First-principles data

HfPdAgIn (F-43m, no. 216) by DFT (PBEsol) -> unit cell volume 285.0 Å³, number of atoms in the cell 16, volume per atom 17.81 Å³
BaYMn2O5 (P4/nmm, no. 129) by r2SCAN+U -> unit cell volume 235.6 Å³, number of atoms in the cell 18, volume per atom 13.09 Å³
Hf2SiO (P63/mmc, no. 194) by DFT (r2SCAN) -> unit cell volume 116.0 Å³, number of formula units Z 2
Zr2N (R-3m) by BLYP -> unit cell volume (hexagonal axes, Z = 3) 153.4 Å³, volume per atom 17.04 Å³
Lu6Pt14Cu7Be (P-1, no. 2) by DFT (r2SCAN) -> unit cell volume (Z = 1) 436.2 Å³
YB3O6 (Pbcn) by r2SCAN+rVV10 -> unit cell volume 384.4 Å³, number of formula units Z 4
Ag2AuSn2 (P3m1, no. 156) by PET-OMat-S (machine-learned potential) -> unit cell volume 114.3 Å³, number of formula units Z 1
α-B (R-3m, no. 166) by DFT (r2SCAN) -> unit cell volume (hexagonal axes) 260.3 Å³, number of atoms in the cell 36
CaCuF4 (I41/a) by DFT (r2SCAN) -> unit cell volume 305.5 Å³, number of formula units Z 4
Mg4Ag3Ga4 (C2/m, no. 12) by DFT (r2SCAN) -> unit cell volume 398.9 Å³, number of atoms in the cell 22, volume per atom 18.13 Å³
InLiO (P4/mmm) by DFT (PBE) -> unit cell volume (3 atoms) 42.26 Å³
zinc-blende SiGe (F-43m, no. 216) by DFT (LDA) -> unit cell volume 168.8 Å³, number of formula units Z 4
PdPt2BiTe (P21/m, no. 11) by rMS-RPBEl -> unit cell volume (10 atoms) 211.0 Å³
Sr2La4Sb3O2 (I4/mmm, no. 139) by r2SCAN+rVV10 -> unit cell volume 633.8 Å³, number of atoms in the cell 22
Co2Ni3Al5 (Cmmm, no. 65) by EAM (force field) -> unit cell volume (20 atoms) 264.4 Å³
Sr4MgZnAs4 (Cm) by DFT (PBEsol) -> unit cell volume 545.5 Å³, number of formula units Z 2
LaIr3Si2 (P6/mmm, no. 191) by PET-OMat-S (machine-learned potential) -> unit cell volume 102.3 Å³, number of atoms in the cell 6
Ca3GeSe4 (Pmmm) by DFT (r2SCAN) -> unit cell volume (Z = 1) 203.0 Å³
BaSr2Ca3 (P4/mmm, no. 123) by DFT (PBEsol) -> unit cell volume (Z = 1) 281.5 Å³
Nb6MoRu (Fmmm, no. 69) by PET-OMat-S (machine-learned potential) -> unit cell volume 555.9 Å³, number of formula units Z 4
Ag2MgSnS3Se (Cm, no. 8) by PET-OMAD-S+D3(BJ) (machine-learned potential) -> unit cell volume (16 atoms) 371.3 Å³
CaMg2Ir (Cmcm, no. 63) by DFT (r2SCAN) -> unit cell volume (16 atoms) 352.7 Å³, volume per atom 22.04 Å³
Ti2Nb4Ni9 (Cm, no. 8) by hybrid DFT (HSE06) -> unit cell volume (30 atoms) 392.1 Å³
AlB3N4 (Imm2, no. 44) by PET-MAD-S 1.6+D3(BJ) (machine-learned potential) -> unit cell volume (Z = 2) 157.4 Å³
HfCo2B2 (I4/mmm, no. 139) by DFT (r2SCAN) -> unit cell volume 100.0 Å³, number of atoms in the cell 10, volume per atom 10.00 Å³
Zr3Si3N8 (P-6) by PET-OMAD-S (machine-learned potential) -> unit cell volume 188.9 Å³, number of atoms in the cell 14, volume per atom 13.49 Å³
MnV2O4 (I41/a) by r2SCAN+U -> unit cell volume (28 atoms) 310.5 Å³
NbV3O8 (P2/m, no. 10) by DFT (PBEsol) -> unit cell volume (12 atoms) 123.2 Å³, volume per atom 10.27 Å³
BaIrO3 (Pm-3m, no. 221) by r2SCAN+rVV10 -> unit cell volume (5 atoms) 64.60 Å³
YScF6 (P21/m) by DFT (r2SCAN) -> unit cell volume (Z = 4) 370.9 Å³
Cd2STe (R3m, no. 160) by Stillinger-Weber (force field) -> unit cell volume (hexagonal axes) 698.9 Å³, number of formula units Z 6, volume per atom 29.12 Å³
MnFe6 (C2/m, no. 12) by MEAM (force field) -> unit cell volume 166.0 Å³, number of atoms in the cell 14